Computed values

Compound  Space group  Method  Density [g/cm³]  States at Fermi level [per eV per atom]
TmMn4Ge2  P42/mnm  r2SCAN meta-GGA  7.63  0.487